Calculated properties

r2SCAN+rVV10 gives bismuth arsenide in R3m, No. 160 a principal component of the electric field gradient at the bismuth site of -8.67 ×10²¹ V/m², an asymmetry parameter η of the Bi EFG tensor of 0.00, a magnitude of the Bi quadrupole coupling constant of 88.5 MHz, a frequency of the uppermost Bi NQR line of 14.8 MHz, a principal component of the electric field gradient at the arsenic site of -2.68 ×10²¹ V/m² and an asymmetry parameter η of the As EFG tensor of 0.00.
r²SCAN gives ScAl2N3 in Imm2 a mass density of 3.345 g cm⁻³, a mean distance to the closest neighbouring atom of 1.924 Å, a cell length a of 3.190 Å, a b-axis lattice constant of 9.691 Å, a lattice parameter c of 4.526 Å and an average distance from the Al site to its 4 nearest neighbors of 1.908 Å.
HSE06 gives Br8 Ce1 Pb2 Rb1 in P2/m, No. 10 a computed energy gap of 3.85 eV.
r2SCAN+U predicts that K1 Ni1 O9 P3 in R3, No. 146 has a mean K on-site force constant of 37 N/m, a mean Ni on-site force constant of 203 N/m, a mean P on-site force constant of 1036 N/m and a mean O on-site force constant of 390 N/m.
r2SCAN shifted to the HSE06 gap gives CsRbCdH4 in Cmcm a static refractive index n(0) of 1.70, an electronic contribution to the dielectric constant of 2.91, an index of refraction at 589 nm of 1.75, a Δn(λ → ∞) of 0.004, a birefringence Δn at 589 nm of 0.004 and an Abbe value of 20.
r²SCAN gives the Tl 4f core level of Br5 Ce1 Tl2 in Pnma, No. 62 (reference: thallium, in space group 194) an EB referred to the valence-band maximum (VBM) of 118.40 eV, a core-level shift of 0.60 eV, an initial-state shift of -1.02 eV and a final-state screening contribution to the chemical shift of 1.62 eV.
r²SCAN predicts that SrMg2Au2Ga2 in R-3m has a principal component of the electric field gradient at the strontium site of -0.82 ×10²¹ V/m², an asymmetry parameter η of the Sr EFG tensor of 0.00, a magnitude of the Sr quadrupole coupling constant of 6.05 MHz, a frequency of the uppermost Sr NQR line of 1.01 MHz, a principal component of the electric field gradient at the magnesium site of 0.24 ×10²¹ V/m² and an asymmetry parameter η of the Mg EFG tensor of 0.00.
r²SCAN predicts that PbSb2O6-type strontium metaantimonate in P-31m, No. 162 (at a temperature of 300 K) has a lattice thermal conductivity of 10 W m-1 K-1, a lattice contribution to thermal conductivity in the isotopically pure limit of 10 W m-1 K-1, a lattice thermal conductivity at a grain size of 100 nm of 6.9 W m-1 K-1, a thermal diffusivity of the lattice of 4.8 mm²/s, a ρc_v of 2.12 MJ/(m³ K) and a specific-heat-weighted anharmonic phonon linewidth in percent of frequency of 0.96.
r2SCAN+SOC predicts that YScGe2 in Amm2 has a V/N of 21.0 Å^3/atom.
r2SCAN+rVV10 predicts that SnN2F2 in Cm has a bulk modulus B of 12 GPa.
AMSET without the carriers' screening of phonons (r2SCAN's bands fitted to HSE06's, with spin-orbit coupling) gives Ca1 Li1 N1 in Pnma, No. 62 a fraction of hole scattering due to polar phonons in the pure crystal at 900 K of 88 %, an AMSET p-type PF_best/PF_worst at 900 K and the optimal doping for the best axis of 2.2, an AMSET best-axis power factor S²σ at optimal hole doping at 900 K of 4.2 μW/(cm K²), a p-type conductivity at p = 10¹⁹ cm⁻³ and 900 K (AMSET) of 1 S/cm and a μh (p = 10¹⁹ cm⁻³, 900 K, AMSET) of 0.0 cm²/Vs.
r²SCAN predicts that Ag4 Ca5 Cu1 in P4/mmm, No. 123 has an interband ε2 at 0.5 eV of 3.0, an interband ε2 at 0.75 eV of 2.2, an interband ε2 at 1 eV of 3.1, an interband ε2 at 1.25 eV of 4.5, an interband ε2 at 1.5 eV of 6.9 and an interband ε2 at 2 eV of 7.8.
HSE06 with spin–orbit coupling predicts that As3 Ga5 S3 in Pmm2, No. 25 has an intrinsic σ/τ at 900 K of 0.00011 ×10¹⁸ per Ω m s.
r²SCAN gives Hf2 K1 Nb2 O12 Sr3 in P-4m2, No. 115 a Fermi velocity (RMS average) of 4.04 10⁵ m/s, a plasma frequency for light polarized along a of 2.54 eV, a b-axis plasma energy ħω_p of 2.54 eV and a Drude plasma frequency for E ∥ c of 2.48 eV.
EAM (force field) predicts that Co6 Mo1 Ti1 in I4/mmm, No. 139 has a V/N of 12.5 Å^3/atom.
r2SCAN with HSE06 band edges gives B on the Ge site in ordered Sr0.5Ca1.5Ge in Pmc21, No. 26 (Wyck. 2a, frac. coords. 0 0.36 0.76) an E(+1/0) - E_VBM of 0.04 eV, an E_CBM - E(+1/0) of 0.77 eV, an E(0/−1) - E_VBM of 0.49 eV and an E_CBM - E(0/−1) of 0.33 eV.
r²SCAN predicts that a neutral Ba vacancy in Ba1 Ge1 Mg1 in P4/nmm, No. 129 (Ba-rich) has a ΔEf of 2.33 eV.
HSE06 predicts that LaBr2I in P21/m has a V/N of 34.2 Å^3/atom.
HSE06 with spin–orbit coupling gives ZrS2 in P63mc an intrinsic σ/τ at 900 K of 0.00042 ×10¹⁸ per Ω m s.
r²SCAN gives BaMg2In3 in P63/mmc a free-carrier plasma energy without interband screening of 4.46 eV, a lowest bare plasma energy over all polarisations of 3.55 eV, a lowest plasmon energy of 10.33 eV, a localized surface plasmon resonance quality factor −ε1/ε2 at 633 nm of 0.85, an αs (opaque sample) of 28 % and a light transmittance τv of a 10 nm layer of 28 %.
r²SCAN gives Be1 P2 Sr2 in Cmc21, No. 36 a modulus of elasticity in shear of 30.0 GPa, a Young's modulus (Y) of 74.5 GPa, a negative ratio of transverse to axial strain of 0.24, a mass density of 3.30 g cm⁻³, a bulk modulus under hydrostatic loading of 47.1 GPa and a universal anisotropy index A^U of 0.99.
r²SCAN predicts that BiPdTeO6 in P-31c has a principal component of the electric field gradient at the bismuth site of 10.4 ×10²¹ V/m², an asymmetry parameter η of the Bi EFG tensor of 1, a magnitude of the Bi quadrupole coupling constant of 106 MHz, a frequency of the uppermost Bi NQR line of 16.2 MHz, a principal component of the electric field gradient at the tellurium site of -3.87 ×10²¹ V/m² and an asymmetry parameter η of the Te EFG tensor of 0.89.
optB88-vdW gives Ag2AuTlTiS4 in P-42m a formation energy from the elements of -0.63 eV atom⁻¹.
r²SCAN gives In4 Rh5 Zr1 in P4/mmm, No. 123 a small-sphere absorption in water over the 400–700 nm range of 16 μm²/μm³ and a small-sphere absorption in water over the 700–1350 nm range of 6.6 μm²/μm³.
r2SCAN+rVV10 gives Ba1 O1 Sb2 Sr3 in I4mm, No. 107 (at a temperature of 300 K) a frequency at 50% cumulative lattice thermal conductivity for 100 nm grains of 56 1/cm and a frequency at 90% cumulative lattice thermal conductivity for 100 nm grains of 154 1/cm.
r²SCAN predicts that a neutral S vacancy in zinc blende beryllium sulphide in F-43m, No. 216 (S-rich) has an energy of formation with atoms fixed at their unrelaxed positions of 5.51 eV and a ΔM_net of 0.0 μ_B.
r²SCAN gives YSc2SiC in P4/mmm a density of states at the Fermi level of 0.46 per eV per atom.
r²SCAN predicts that Na2MgRhO4 in P2/m has an interband ε2 at 0.5 eV of 4.9, an interband ε2 at 0.75 eV of 0.97, an interband ε2 at 1 eV of 0.29, an interband ε2 at 1.25 eV of 0.27, an interband ε2 at 1.5 eV of 1.8 and an interband ε2 at 2 eV of 2.0.
HSE06 predicts that Ti on the Nb site in ordered KTa0.5Nb0.5O3 in Cm, No. 8 (1 of 4 replaced) (remark: doubtful) has a total spin magnetic moment of the cell of 1 μ_B.
r2SCAN with spin–orbit coupling predicts that ThCr2Si2-type BaZn2P2 (remark: The undoped crystal's own electrons and holes change the coefficient by 10 μV/K or more up to 10¹⁸ per cm³ at 300 K, up to 10¹⁹ at 600 K and up to 10²⁰ at 900 K, and the second set's often at heavier doping and lower temperature too. Those values, of which some even have their sign reversed, hang on the gap, and on giving electrons and holes the same relaxation time. r2SCAN usually makes a gap too narrow. HSE06 gives these bands a gap of 0.53 eV) has an intrinsic σ/τ at 300 K of 0.091 ×10¹⁸ per Ω m s, an intrinsic σ/τ at 600 K of 0.85 ×10¹⁸ per Ω m s and an intrinsic σ/τ at 900 K of 2.4 ×10¹⁸ per Ω m s.
HSE06 predicts that ordered Zn0.25Hg0.75S0.25Se0.25Te0.5 in Cm, No. 8 has a formation energy from the elements of -0.37 eV atom⁻¹.
r2SCAN+D3(BJ)-ATM predicts that CaGaAlSe2S2 in P21 (+0.8% biaxial strain in the (010) plane) has a V/N of 24.5 Å^3/atom.